Computed values

Pb2O3 (P21/c), C on O's site, site 4e at 0.06 0.07 0.36, in equilibrium with the phases into which the crystal would decompose | r2SCAN with HSE06 band edges (remark: further charges may be stable) | E_form (EF at midgap) 9.30 eV
Dy2OS2 (Pnma), N-on-S substitution, 4c site (0.4, 0.25, 0.01), most favorable growth conditions for this defect | r2SCAN with HSE06 band edges (remark: further charges may be stable) | E_form (EF at midgap) 1.94 eV
Pr2(HPO3)3·H2O (P21/c), La on Pr's site, site 4e at 0.32 0.08 0.27, in equilibrium with the phases into which the crystal would decompose | r2SCAN with HSE06 band edges (remark: further charges may be stable) | E_form (EF at midgap) 0.02 eV
AcSF (P4/nmm), F-on-S antisite, in the growth limit that most favours this defect | r2SCAN with HSE06 band edges | E_form (EF at midgap) -0.93 eV
BaAg2O2 (I41/amd), Ag vacancy, in equilibrium with the phases into which the crystal would decompose | r2SCAN with HSE06 band edges | E_form (EF at midgap) 0.53 eV
LaNbO4 (I41/a), interstitial La, in the growth that favours it most | r2SCAN with HSE06 band edges | E_form (EF at midgap) 3.17 eV
copper silver sulfide (AgCuS) (Pnma), Cu-site vacancy, in the growth limit that most favours this defect | r2SCAN with HSE06 band edges | E_form (EF at midgap) 0.05 eV
Cu2AlBS4 (I-4), Mg-on-Cu substitution, 2c site (0, 0.5, 0.25), most favorable growth conditions for this defect | r2SCAN with HSE06 band edges (remark: further charges may be stable) | E_form (EF at midgap) 1.45 eV
CsAs2Se3 (Pnma), Br-on-Se substitution, 4c site (0.09, 0.25, 0.59), most favorable growth conditions for this defect | r2SCAN+rVV10 with HSE06 band edges | E_form (EF at midgap) 0.98 eV
K2AgSb (Cmcm), Sr-on-Ag substitution, in the growth limit that most favours this defect | r2SCAN+rVV10 with HSE06 band edges (remark: further charges may be stable) | E_form (EF at midgap) 1.48 eV
smithsonite (ZnCO3) (R-3c), interstitial H, in the growth that favours it most | r2SCAN with HSE06 band edges | E_form (EF at midgap) 1.79 eV
LaSiP3 (P21/c), O-on-P substitution, crystallographic site 4e at (0.32, 0.71, 0.74), synthesis conditions most favoring the defect | r2SCAN with HSE06 band edges (remark: further charges may be stable) | E_form (EF at midgap) 1.48 eV
cubic indium zinc sulfide, In-on-Zn antisite, in the growth limit that most favours this defect | r2SCAN with HSE06 band edges | E_form (EF at midgap) -0.64 eV
LaZn3As3 (Pnma), Pr on La's site, in the growth that favours it most | r2SCAN with HSE06 band edges | E_form (EF at midgap) 0.11 eV
ZnInGeAs3 (Cm), Ge-site vacancy, in the growth limit that most favours this defect | r2SCAN+rVV10 with HSE06 band edges | E_form (EF at midgap) 1.84 eV
HgCdTe2 (P-4m2), Cd on Hg's site, in the growth that favours it most | r2SCAN+rVV10 with HSE06 band edges | E_form (EF at midgap) -0.01 eV
luzonite-type Ga3AlAs4, As-site vacancy, in the growth limit that most favours this defect | r2SCAN with HSE06 band edges | E_form (EF at midgap) 3.01 eV
Tc3Se4I (P21/c), Tc-site vacancy, crystallographic site 4e at (0.04, 0.06, 0.66), synthesis conditions most favoring the defect | r2SCAN+rVV10 with HSE06 band edges (remark: further charges may be stable) | E_form (EF at midgap) 4.00 eV
C9H7NO4Zn (C2/c), H vacancy, site 8f at 0.23 0.17 0.12, in equilibrium with the phases into which the crystal would decompose | r2SCAN+rVV10 with HSE06 band edges | E_form (EF at midgap) 1.30 eV
MgBe2Te3 (Cc), Mg-site vacancy, in the growth limit that most favours this defect | r2SCAN+rVV10 with HSE06 band edges (remark: further charges may be stable) | E_form (EF at midgap) 0.67 eV
BaSrAg2Te2F2 (P4mm), H in an interstitial position, in the growth limit that most favours this defect | r2SCAN with HSE06 band edges | E_form (EF at midgap) 2.33 eV
AgMgVO4 (Pnma), Mg on Ag's site, in equilibrium with the phases into which the crystal would decompose | r2SCAN with HSE06 band edges (remark: further charges may be stable) | E_form (EF at midgap) 1.14 eV
C17H17ClN2O3 (P-1), S on O's site, site 2i at 0.13 0.06 0.26, in equilibrium with the phases into which the crystal would decompose | r2SCAN+rVV10 with HSE06 band edges (remark: further charges may be stable) | E_form (EF at midgap) 0.09 eV
OsGa3 (P42/mnm), Ge-on-Ga substitution, 8j site at (0.35, 0.35, 0.27), most favorable growth conditions for the defect | r2SCAN with HSE06 band edges | E_form (EF at midgap) 0.06 eV
Ag25Bi3O18 (P-3), Bi-site vacancy, 1b lattice site, (x, y, z) = (0, 0, 0.5), host decomposition phases as chemical reservoirs | r2SCAN with HSE06 band edges (remark: further charges may be stable) | E_form (EF at midgap) 2.72 eV
BaGa(BO3)F2 (P63/m), K-on-Ba substitution, in the growth limit that most favours this defect | r2SCAN with HSE06 band edges (remark: further charges may be stable) | E_form (EF at midgap) -0.13 eV
C10H14Cl2N4O7P2 (C2/c), C-site vacancy, Wyckoff site 8f, x = 0.12, y = 0.17, z = 0.4, chemical potentials fixed by the decomposition phases | r2SCAN+rVV10 with HSE06 band edges (remark: further charges may be stable) | E_form (EF at midgap) 1.86 eV
Sb2O3 (Pccn), O vacancy, site 4c at 0.25 0.25 0.52, in the growth that favours it most | r2SCAN with HSE06 band edges (remark: further charges may be stable) | E_form (EF at midgap) 0.36 eV
4H-germanium (P63/mmc), Al at a substitutional site, crystallographic site 4e at (0, 0, 0.09), synthesis conditions most favoring the defect | r2SCAN with HSE06 band edges | E_form (EF at midgap) -0.05 eV
Ti2Ni2AlBi (I-42d), O-on-Bi substitution, in the growth limit that most favours this defect | r2SCAN with HSE06 band edges | E_form (EF at midgap) 5.31 eV
BiSiSe3 (R-3), Se vacancy, in the growth that favours it most | r2SCAN+rVV10 with HSE06 band edges (remark: further charges may be stable) | E_form (EF at midgap) 1.62 eV
CaSc2TiO6 (R3), N on O's site, site 9b at 0.02 0.33 0.12, in the growth that favours it most | r2SCAN with HSE06 band edges | E_form (EF at midgap) 1.76 eV